First-principles data

* Ba2AgBi (Fm-3m), holes: r2SCAN + SOC (remark: The undoped crystal's own electrons and holes change the coefficient by 10 μV/K or more up to 10¹⁸ per cm³ at 300 K, up to 10¹⁹ at 600 K and up to 10²⁰ at 900 K, and the second set's often at heavier doping and lower temperature too. Those values, of which some even have their sign reversed, hang on the gap, and on giving electrons and holes the same relaxation time. r2SCAN usually makes a gap too narrow. HSE06 gives these bands a gap of 0.23 eV) largest ratio of power factor to scattering time at 300 K 22 ×10¹⁰ W/(m K² s), largest ratio of power factor to scattering time at 600 K 63 ×10¹⁰ W/(m K² s), largest ratio of power factor to scattering time at 900 K 100 ×10¹⁰ W/(m K² s)
* SiC (P-6m2), external pressure of 2 GPa: r2SCAN0 calculated electronic band gap 3.2 eV; vs experiment: SiC (6H, P63mc) at ambient pressure: band gap 3.03 eV (300 K)
* Zn3GaB6PO12 (R3m): r2SCAN incompressibility 198 GPa
* CuCr2O6 (P-1): r2SCAN+U incompressibility 55 GPa